First-principles data

When AuGaCl4 (space group I4/mcm, tetragonal) is calculated with rev-vdW-DF2, the formation energy is -0.60 eV/atom.

In the lab, FeCl3 (R-3) shows a formation enthalpy of -399.49 kJ/mol (298.15 K). When FeCl3 (space group R-3c) is calculated with r2SCANh, the formation energy is -1.11 eV/atom.

When TaRuAl2 (space group I-4m2, tetragonal) is calculated with PBEsol, the formation energy is -0.32 eV/atom.

We ran LDA on LiScIrAs (space group F-43m, cubic) and found that its formation energy is -0.82 eV/atom.

Experiment gives TiSi (Pnma) a formation enthalpy of -39.2 kcal/mol (298 K). We ran r2SCAN on B27 TiSi and found that its formation energy is -0.80 eV/atom.

When Hf2TiN3 (space group P-3m1) is calculated with vdW-DF-cx, the formation energy is -1.98 eV/atom.

When Np2Pt3Si4 (space group Cmcm) is calculated with PBEsol, the formation energy is -0.64 eV/atom.

We ran r2SCAN on MgFeAlH6 (space group F-43m, cubic) and found that its formation energy is -0.06 eV/atom.

When SrNi5Ge3 (space group Cmcm, orthorhombic) is calculated with r2SCAN, the formation energy is -0.43 eV/atom.

When spinel NiMn2O4 is calculated with r2SCAN, the formation energy is -1.74 eV/atom.

We ran r2SCAN+rVV10 on LiCa3Mg (space group R-3m, rhombohedral) and found that its formation energy is -0.01 eV/atom.

When SrAl2ThO6 (space group Pmma, orthorhombic) is calculated with r2SCAN, the formation energy is -3.55 eV/atom.

When Ca3Tb2Si3O12 (space group Ia-3d, cubic) is calculated with PBEsol, the formation energy is -3.23 eV/atom.

When Y3Tl2Zn (space group P-3m1, trigonal) is calculated with LDA, the formation energy is -0.45 eV/atom.

We ran PBE on Cs3NaS (space group Pm-3m, cubic) and found that its formation energy is -0.56 eV/atom.

When BaHgO2 (space group P6322, hexagonal) is calculated with r2SCAN, the formation energy is -1.73 eV/atom.

We ran r2SCAN+rVV10 on MgTiN2 (space group P-6m2, hexagonal) and found that its formation energy is -1.42 eV/atom.

We ran r2SCAN on NaTlSe2 (space group I-42d, tetragonal) and found that its formation energy is -0.69 eV/atom.

When Y3Pd8Sb4 (space group Fm-3m, cubic) is calculated with r2SCAN, the formation energy is -0.88 eV/atom.

We ran r2SCAN on LiIrSe2 (space group P-3m1) and found that its formation energy is -0.76 eV/atom.

When CeZr2GeO8 (space group I-42m, tetragonal) is calculated with r2SCAN, the formation energy is -3.23 eV/atom.

When Ca2TiO4 (space group Pnma, orthorhombic) is calculated with r2SCANh, the formation energy is -3.40 eV/atom.

When ZnBeS2 (space group I-42d) is calculated with PBE, the formation energy is -0.86 eV/atom.

Experiment gives TiN (Fm-3m) a formation enthalpy of -80.5 kcal/mol (face-centred cubic). We ran PET-OMat-S (machine-learned potential) on rock-salt TiN (space group Fm-3m, cubic) and found that its formation energy is -1.78 eV/atom.